Ta2Al4C5 in R-3m, #166
functional: DFT-PBEsol
logarithmic mean energy of the phonons that couple: 20.6 meV
London penetration depth without defects: 89 nm
coherence length without defects: 124 nm
spread of the superconducting gap over the Fermi surface: 26 %
product of λ and the phonons' mean square energy: 815 meV²